Calculated properties

At the the Bethe-Salpeter equation (on r2SCAN's bands) level, KBr$_3$ in R$\bar{3}$m shows an E$_b$^BSE (lowest singlet exciton) of 1.912 eV, an energy of the first bright exciton relative to the lowest singlet exciton of 1209 meV and an energy of the lowest singlet exciton relative to the lowest triplet of 548.2 meV.
According to the Bethe-Salpeter equation (on r2SCAN's bands), K2Ga2As2O7 in R-3m (gap: G0W0) has an E$_b$^BSE (lowest singlet exciton) of 1.489 eV, an energy of the first bright exciton relative to the lowest singlet exciton of 0.000 meV, an energy difference ΔE between the first non-dark singlet state and the lowest singlet state of 0.000 meV, a total oscillator strength of the lowest bright exciton of 4.47 per nm³, an oscillator strength of the first bright exciton along its strongest polarization direction of 6.7 per nm³ and an energy of the lowest singlet exciton relative to the lowest triplet of 958.1 meV.
According to the Bethe-Salpeter equation (on r2SCAN's bands), LiTaO2F2 in I-4m2 (gap: G0W0) has an E$_b$^BSE (lowest singlet exciton) of 0.878 eV, an energy of the first bright exciton relative to the lowest singlet exciton of 0.000 meV, a total oscillator strength of the lowest bright exciton of 5.53 per nm³, an oscillator strength of the first bright exciton along its strongest polarization direction of 8.3 per nm³ and an energy of the lowest singlet exciton relative to the lowest triplet of 99.4 meV.
According to the Bethe-Salpeter equation (on r2SCAN's bands), CsCl$_3$ in R$\bar{3}$m has an E$_b$^BSE (lowest singlet exciton) of 2.547 eV, an energy of the first bright exciton relative to the lowest singlet exciton of 1729 meV, an energy difference ΔE between the first non-dark singlet state and the lowest singlet state of 1684 meV and an energy of the lowest singlet exciton relative to the lowest triplet of 632.0 meV.
According to the Bethe-Salpeter equation (on r2SCAN's bands), C$_3$HSe in Cmcm has an E$_b$^BSE (lowest singlet exciton) of 0.385 eV and an energy of the lowest singlet exciton relative to the lowest triplet of 809.5 meV.
At the the Bethe-Salpeter equation (on r2SCAN's bands) level, K2LiOCl in P4/mmm shows an E$_b$^BSE (lowest singlet exciton) of 0.873 eV, an energy of the first bright exciton relative to the lowest singlet exciton of 0.000 meV, an energy difference ΔE between the first non-dark singlet state and the lowest singlet state of 0.000 meV, a total oscillator strength of the lowest bright exciton of 1.22 per nm³, an oscillator strength of the first bright exciton along its strongest polarization direction of 1.8 per nm³ and an energy of the lowest singlet exciton relative to the lowest triplet of 159.7 meV.
According to the Bethe-Salpeter equation (on r2SCAN's bands), PbHf$_2$O$_5$ in C2/m (gap: HSE06) has an E$_b$^BSE (lowest singlet exciton) of 0.688 eV and an energy of the lowest singlet exciton relative to the lowest triplet of 214.1 meV.
According to the Bethe-Salpeter equation (on r2SCAN's bands), Tl3In2Cl7 in R3 has an E$_b$^BSE (lowest singlet exciton) of 0.709 eV, an energy of the first bright exciton relative to the lowest singlet exciton of 0.000 meV, a total oscillator strength of the lowest bright exciton of 1.87 per nm³, an oscillator strength of the first bright exciton along its strongest polarization direction of 5.6 per nm³ and an energy of the lowest singlet exciton relative to the lowest triplet of 620.7 meV.